Calculated properties

orthorhombic MgNiSi$_{3}$ (space group Cmmm) | r²SCAN | Bader partial charge averaged over Mg sites: 1.66 e | Bader partial charge averaged over Ni sites: -1.15 e | Bader partial charge averaged over Si sites: -0.17 e
triclinic C$_{11}$H$_{7}$AuIN (space group P$\bar{1}$) | r²SCAN+rVV10 | Bader partial charge averaged over N sites: -1.56 e | Bader partial charge averaged over H sites: 0.07 e | Bader partial charge averaged over Au sites: 0.19 e | Bader partial charge averaged over C sites: 0.11 e | Bader partial charge averaged over I sites: -0.32 e
tetragonal Mg$_{8}$Rh (space group I4/mmm) | r²SCAN | Bader partial charge averaged over Rh sites: -5.56 e
monoclinic Ba$_{2}$Sn$_{2}$Sb$_{3}$ (space group C2/m) | r²SCAN+rVV10 | Bader partial charge averaged over Ba sites: 1.30 e | Bader partial charge averaged over Sn sites: 0.06 e | Bader partial charge averaged over Sb sites: -0.91 e